Computed values

Hf2CS MAX phase by DFT-r2SCAN -> magnetic moment 0.00 μB per formula unit
Li4CaMo3O12 in No. 122 by DFT-r2SCAN -> total magnetic moment per formula unit 0.00 μB
Rb3Y3PuS8 in R-3m by r2SCAN+rVV10 -> net magnetic moment per f.u. 4.00 Bohr magnetons
LiBiOTe in No. 156 by vdW-DF3-opt2 -> net magnetic moment per f.u. 0.00 Bohr magnetons
CsCr(NH3)6(ClO4)2Cl2 in No. 148 by r2SCAN+U+rVV10 -> total magnetic moment 3.00 μB per formula unit
NaFeO2 in Pna21 by vdW-DF-cx (remark: in its own antiferromagnetic order) -> total spin moment 0.00 μB/formula unit
ZrNb2Fe9 in No. 166 by DFT-r2SCAN -> total spin moment 18.56 μB/formula unit
RbCeCdS3 in Cmcm by r2SCAN+rVV10 -> net moment per formula unit 0.00 μB
TiNbCo2 in P4/mmm by WC -> magnetic moment 2.51 μB per formula unit
TaMnP in No. 129 by DFT-PBE (remark: another spin order may be lower) -> total magnetic moment 1.56 μB per formula unit
PdNi3 in No. 139 by DFT-HSE06 -> net magnetic moment 3.09 μB per formula unit
Cu3PS4 in No. 215 by HSEsol -> magnetic moment per formula unit 0.00 μB
CsCl-type CoFe by DFT-PBE -> total magnetic moment 4.51 μB/formula unit
BaIF in Pnma by DFT-r2SCAN -> net moment 0.00 μB/formula unit
ReRuOs in Ama2 by DFT-r2SCAN -> magnetic moment 0.00 μB per formula unit
Ti2NbAl5 in No. 127 by DFT-r2SCAN -> total spin moment 0.00 μB/formula unit
Lu2Co3Si5 in No. 15 by DFT-PBE -> total spin moment 0.31 μB per formula unit
Li7O2 in No. 166 by DFT-r2SCAN -> magnetic moment per formula unit 0.00 μB
Sr3Ni2PuO9 in No. 164 by r2SCAN+U -> magnetic moment 4.00 μB/formula unit
VTe2 in No. 160 by rVV10 (remark: other calculations of this phase find no net moment) -> total magnetic moment 0.92 μB/formula unit
PbZnF6 in No. 148 by optB86b-vdW -> magnetic moment 0.00 μB per formula unit
Ba3Sr4O7 in Immm by r2SCANh -> M_tot 0.00 μB per formula unit
LuMn3B4O12 in No. 155 by PBE+U (remark: another spin order may be lower) -> net magnetic moment 12.0 μB/formula unit
CsICl2 in Pa-3 by DFT-r2SCAN -> total spin moment 0.00 μB per formula unit
Sr6InSbO2 in No. 225 by DFT-PBE -> total magnetic moment 0.00 μB/formula unit
Bi2NiO6 in No. 136 by r2SCANh (remark: the magnetic order is undecided) -> M_tot 0.00 μB per formula unit
ScW24Mo7 in No. 225 by DFT-r2SCAN -> total magnetic moment 0.00 μB per formula unit
Fe3CoSi4 in No. 143 by DFT-PBEsol (remark: the magnetic order is undecided) -> total magnetic moment 1.06 μB per formula unit
NaYCu2O4 in No. 123 by DFT-r2SCAN -> net magnetic moment 0.00 μB per formula unit
BAsO3 in No. 146 by DFT-PBE -> total magnetic moment 0.00 μB per formula unit
Ru2CoNi in No. 166 by DFT-PBEsol (remark: another spin order may be lower) -> total spin moment 0.92 μB per formula unit
TaNbIr2 in P4/mmm by DFT-r2SCAN -> net magnetic moment per f.u. 0.00 Bohr magnetons